First-principles data

NdB3O6 [C2/c] by r2SCAN meta-GGA -> stiffness coefficient c44 97.0 GPa, stiffness coefficient c55 98.2 GPa, stiffness coefficient c66 54.7 GPa, stiffness coefficient c15 42.7 GPa, stiffness coefficient c25 31.8 GPa, stiffness coefficient c35 40.3 GPa
IrPTe [Pca21] by r2SCAN meta-GGA -> stiffness coefficient c44 91.7 GPa, stiffness coefficient c55 98.7 GPa, stiffness coefficient c66 94.0 GPa